r2SCAN+rVV10 predicts that Zr2In2Si3Te (space group Pmmm) has a cell volume V of 670.7 Å³, a number of atoms in the cell of 32 and a volume per atom of 20.96 Å³. MS1 gives orthorhombic CdZn3S4 (space group Amm2) a cell volume V (16 atoms) of 341.1 Å³. PET-OMat-S (machine-learned potential) predicts that hexagonal InAlN2 (space group P-6m2) has a cell volume V of 51.64 Å³ and a number of formula units Z of 1. DFT (PBEsol) predicts that orthorhombic CGe5Si2 (space group Pmm2) has a cell volume V of 149.7 Å³ and a number of formula units Z of 1.